Calculations on Pb3Sn2S5 (C2/m) with PBEsol (remark: doubtful: it relaxed to a cell whose proportions differ from the given one's by over 8%) yield a volume of 24.9 Å³/atom.

With LDA, we obtain for Cu6Sn (R-3m) a volume of 12.5 Å³/atom.